Calculated properties

[PET-OMat-S (machine-learned potential)] CoNi2Zn (P4/mmm, #123): volume of the conventional unit cell = 45.92 Å³, number of formula units Z = 1
[PBEsol] Na3HoCl6 (P21/c): volume of the conventional unit cell = 492.4 Å³, number of atoms in the cell = 20, volume per atom = 24.62 Å³
[r2SCANh] Ge23RuO48 (C2, #5): volume of the conventional unit cell = 1961 Å³, number of atoms in the cell = 144, volume per atom = 13.62 Å³
[r²SCAN] RuCuAl (P4/nmm, #129): volume of the conventional unit cell (6 atoms) = 76.80 Å³
[r2SCAN+D3(BJ)] Zr3TiTe8 (R-3m, #166): volume of the conventional unit cell (hexagonal axes) = 1116 Å³, number of formula units Z = 3
[HISS] In2AlN2As (P3m1, #156): volume of the conventional unit cell = 204.6 Å³, number of formula units Z = 2
[r²SCAN] Ho3ScO6 (R-3): volume of the conventional unit cell (hexagonal axes) = 830.4 Å³, number of formula units Z = 6
[r2SCAN+SOC] MgNi2Sb (Fm-3m, #225): volume of the conventional unit cell (16 atoms) = 228.1 Å³, volume per atom = 14.26 Å³
[PET-OMat-S (machine-learned potential)] Ca2Ni (I4/mcm, #140): volume of the conventional unit cell = 308.9 Å³, number of formula units Z = 4, volume per atom = 25.74 Å³
[r²SCAN] Ac2ZnGeO6 (Fm-3m, #225): volume of the conventional unit cell = 494.4 Å³, number of atoms in the cell = 40, volume per atom = 12.36 Å³
[r²SCAN] La3TaO7 (C2221, #20): volume of the conventional unit cell = 670.2 Å³, number of formula units Z = 4, volume per atom = 15.23 Å³
[r²SCAN] ordered Ga0.5Al0.5F3 (Fm-3m, #225): volume of the conventional unit cell = 398.4 Å³, number of atoms in the cell = 32
[r²SCAN] perovskite HoTiO3: volume of the conventional unit cell (20 atoms) = 227.0 Å³
[PBE] TaOsGe (F-43m, #216): volume of the conventional unit cell = 220.4 Å³, number of atoms in the cell = 12
[HSE06+D3] HgCd2Te3 (Imm2, #44): volume of the conventional unit cell (12 atoms) = 401.5 Å³
[LDA] CuAu-type In0.5Ga0.5As: volume of the conventional unit cell = 98.79 Å³, number of atoms in the cell = 4
[PBEsol] TiMoTaC3 (C2/m, #12): volume of the conventional unit cell (24 atoms) = 247.9 Å³
[r²SCAN] Ca4Ag2In (P63/mmc, #194): volume of the conventional unit cell (Z = 2) = 397.7 Å³
[r²SCAN] NaTl7U2O10 (P1, #1): volume of the conventional unit cell (Z = 1) = 388.8 Å³, volume per atom = 19.44 Å³
[PBE] ordered W0.5Mo0.5 (Cmmm, #65): volume of the conventional unit cell (4 atoms) = 63.98 Å³
[r2SCAN+rVV10] Bi2GeSe5 (P21/c, #14): volume of the conventional unit cell = 1905 Å³, number of formula units Z = 8, volume per atom = 29.76 Å³
[r²SCAN] aluminum nitride (F-43m, #216): volume of the conventional unit cell (Z = 4) = 83.29 Å³
[SevenNet-0 (machine-learned potential)] Ag2ZnF5 (Cmcm, #63): volume of the conventional unit cell = 529.6 Å³, number of atoms in the cell = 32, volume per atom = 16.55 Å³
[r²SCAN] Y2Ir3Ge5 (Cmc21, #36): volume of the conventional unit cell = 706.4 Å³, number of formula units Z = 4, volume per atom = 17.66 Å³
[PBEsol] LiPdGaH6 (P-31c): volume of the conventional unit cell (18 atoms) = 150.2 Å³
[PBEsol] Cs2Cd2SnTe4 (C2/m, #12): volume of the conventional unit cell = 662.6 Å³, number of atoms in the cell = 18
[HSE06] MgCdZn3S5 (R3m): volume of the conventional unit cell (hexagonal axes) = 646.4 Å³, number of formula units Z = 3
[MACE-MPA-0 (machine-learned potential)] Hf2Nb3CrN6 (P3m1, #156): volume of the conventional unit cell (12 atoms) = 129.8 Å³
[r2SCAN+rVV10] K3GdBr3Cl3 (R3, #146): volume of the conventional unit cell (hexagonal axes, 30 atoms) = 1035 Å³
[r²SCAN] Lu3Si3B2H (P-62m, #189): volume of the conventional unit cell = 133.3 Å³, number of atoms in the cell = 9
[rVV10] YVS4 (P-1, #2): volume of the conventional unit cell = 295.4 Å³, number of atoms in the cell = 12
[PBEsol] AlVO2Se2 (Cmmm, #65): volume of the conventional unit cell = 171.3 Å³, number of formula units Z = 2